First-principles data

compound  symmetry  case  method  result  lab value
YTeAt  Pmmn  -  HSE  theoretical E_gap 1.97 eV  -
W5Si3-type pentavanadium trisilicide  -  -  r²SCAN  mean atoms-in-molecules (AIM) charge on V 0.76 e; mean atoms-in-molecules (AIM) charge on Si -1.27 e  -
VSrTlO₄  P2₁2₁2₁  T = 300 K  r²SCAN  median mean free path (MFP) of heat-conducting phonons 9.4 nm; thermal-conductivity-weighted median phonon group velocity 1.7 km/s; τ_median of heat-conducting phonons 6.3 ps  -
AgPuP₂O₈  P1̄  -  r2SCAN shifted to the HSE06 gap  refractive index at 589 nm in a direction 58° from the a axis 1.84; refractive index at 589 nm in a direction 41° from the a axis 2.03; refractive index at 589 nm in a direction 47° from the b axis 2.20  -
Ga₂CuNi₅  Pbam  -  r²SCAN  principal EFG component V_zz at the Cu site -3.81 ×10²¹ V/m²; asymmetry parameter η of the Cu EFG tensor 0.17; Cu quadrupolar coupling constant C_Q (absolute value) 20.3 MHz; highest NQR transition frequency for Cu 10.2 MHz; principal EFG component V_zz at the Ga site -0.41 ×10²¹ V/m²; asymmetry parameter η of the Ga EFG tensor 0.81  -
Ca5Pt2Ge  I4/mcm  -  r²SCAN  principal EFG component V_zz at the Ge site 1.17 ×10²¹ V/m²; asymmetry parameter η of the Ge EFG tensor 0.00; Ge quadrupolar coupling constant C_Q (absolute value) 5.52 MHz; highest NQR transition frequency for Ge 0.920 MHz  -
Ga₂Ni₄ScLa  P6̄m2  -  r²SCAN  avg. Im ε_inter for λ from 800 to 2500 nm 31  -
Hg₃(BO₃)₂ (mercury(II) orthoborate)  R3̄c  -  evGW0 from r2SCAN  lowest direct quasiparticle bandgap at the evGW₀ level 5.17 eV  -
Ti3PdO  Pm-3m  -  r²SCAN  Bader volume averaged over Ti sites 10.8 Å3; Bader volume averaged over Pd sites 26.1 Å3; Bader volume averaged over O sites 9.4 Å3  -
TiCo₂Ge  Fm3̄m  -  r²SCAN  highest magnetic moment on any atom 1.20 μB; saturation magnetization 0.48 T; unsigned degree of spin polarisation at E_F 100 %; energy of the lowest non-ferromagnetic order relative to the ferromagnetic state 140 meV per magnetic atom  saturation moment per atom 0.485 μB (L2_1)
NbPaMn₂O₈  P1  -  HSE  theoretical smallest valence-to-conduction band separation at the same k-point 3.34 eV; theoretical energy gap including spin-orbit interaction 3.11 eV  -
MoP on top of β-Ga₂O₃(001)  -  -  r²SCAN  interfacial energy σ 1.80 J/m^2  -
BeCdHgS3  P3m1  -  r²SCAN  θ_D from the mean sound velocity 218.2 K  -
Pb₂HgO₆S  P1̄  -  HSE  theoretical smallest valence-to-conduction band separation at the same k-point 3.93 eV; theoretical energy gap including spin-orbit interaction 3.69 eV; theoretical minimum vertical band gap in the presence of SOC 3.80 eV  -
C₄H₃BrO₄  P1̄  -  r2SCAN+rVV10  average electron effective mass 7.50 mₑ  -
CaNb2O6  C2/m  -  r²SCAN  root-mean-square displacement of calcium atoms along a at 298 K 0.105 angstrom; square root of the b-axis mean-square displacement of Ca at 298 K 0.085 angstrom; u_rms,∥c(Ca, 298 K) 0.080 angstrom; root-mean-square displacement of niobium atoms along a at 298 K 0.066 angstrom; square root of the b-axis mean-square displacement of Nb at 298 K 0.059 angstrom; u_rms,∥c(Nb, 298 K) 0.070 angstrom  -